Computed values

1. Ba3CaPd8 (space group No. 160): r2SCAN volume of the unit cell (hexagonal axes, 36 atoms) 750.2 Å³
2. low-pressure magnesium boronitride: HSE06 volume of the unit cell (14 atoms) 173.0 Å³
3. TiVGe2Si2 (space group No. 22): r²SCAN+SOC volume of the unit cell (Z = 4) 339.4 Å³, volume per atom 14.14 Å³
4. Zr3TiO8 (space group No. 38): PBEsol volume of the unit cell 259.3 Å³, number of formula units Z 2
5. barium zirconium oxide (space group No. 65): r2SCAN volume of the unit cell 305.2 Å³, number of atoms in the cell 20, volume per atom 15.26 Å³
6. Zr2CrFe3 (space group R-3m): r2SCAN (remark: not the ground state; doubtful) volume of the unit cell (hexagonal axes, Z = 3) 273.6 Å³, volume per atom 15.20 Å³
7. RuNiCu3Al5 (space group No. 99): r2SCAN volume of the unit cell (Z = 1) 127.8 Å³, volume per atom 12.78 Å³
8. Ca2MgO3 (space group No. 164): PBEsol+D3(BJ) volume of the unit cell 71.49 Å³, number of formula units Z 1
9. LaAg3Al2 (space group No. 191): MS-PBEl volume of the unit cell (Z = 1) 120.9 Å³, volume per atom 20.16 Å³
10. Hf3TiPd2 (space group No. 99): r2SCAN volume of the unit cell 110.7 Å³, number of formula units Z 1
11. SrPtO3 (space group No. 63): r2SCAN volume of the unit cell 249.2 Å³, number of formula units Z 4
12. Ge2Bi2Se5 (space group No. 164): LDA volume of the unit cell (Z = 1) 219.1 Å³, volume per atom 24.34 Å³
13. BiInSe2Te (space group No. 160): PBE+D3(BJ) volume of the unit cell (hexagonal axes) 427.5 Å³, number of atoms in the cell 15
14. CeCuAl3 (space group No. 42): PET-OMat-S (machine-learned potential) volume of the unit cell 378.2 Å³, number of atoms in the cell 20, volume per atom 18.91 Å³
15. Rb2PdCl3I (space group No. 38): PBEsol volume of the unit cell 472.2 Å³, number of atoms in the cell 14
16. Cu3Ni3P4Cl4 (space group No. 44): PBE volume of the unit cell (28 atoms) 485.1 Å³
17. chalcopyrite zinc tin diarsenide (space group No. 122): HSE06 volume of the unit cell 408.3 Å³, number of formula units Z 4, volume per atom 25.52 Å³
18. Hg2Zn3Se2S2Te (space group No. 6): Stillinger-Weber (force field) volume of the unit cell (20 atoms) 496.5 Å³, volume per atom 24.83 Å³
19. TiGa3 (space group No. 139): r2SCAN volume of the unit cell (16 atoms) 245.8 Å³
20. AgCuZnSiTe2Se2 (space group No. 1): HISS volume of the unit cell 202.9 Å³, number of formula units Z 1
21. MnSnTa2O8 (space group C2/m): PBEsol volume of the unit cell (24 atoms) 344.8 Å³
22. NdNiBi (space group F-43m): r2SCAN volume of the unit cell (Z = 4) 286.8 Å³
23. Ni11Ge2O16 (space group No. 2): r²SCAN+U volume of the unit cell 281.6 Å³, number of atoms in the cell 29
24. Sc6Rh2Sn (space group No. 71): r2SCAN volume of the unit cell 767.2 Å³, number of formula units Z 4
25. PbSn4Te5 (space group No. 139): SCAN volume of the unit cell 648.3 Å³, number of formula units Z 2
26. Ga6PAs5 (space group No. 5): GFN1-xTB (tight binding) volume of the unit cell (24 atoms) 570.0 Å³
27. Mg3STe2 (space group Imm2): PBEsol volume of the unit cell 351.3 Å³, number of formula units Z 2
28. TiNbAl4 (space group No. 216): TM volume of the unit cell (24 atoms) 374.6 Å³
29. Sc2TeSe (space group No. 194): PBEsol volume of the unit cell 173.6 Å³, number of formula units Z 2
30. wurtzite-kesterite Cu2ZnGeO4: r2SCAN volume of the unit cell 189.1 Å³, number of atoms in the cell 16, volume per atom 11.82 Å³
31. Sn4GeCSi10 (space group No. 6): PET-OMAD-S (machine-learned potential) volume of the unit cell (Z = 1) 351.1 Å³, volume per atom 21.94 Å³
32. Mo2CP (space group No. 194): LDA volume of the unit cell (Z = 2) 96.68 Å³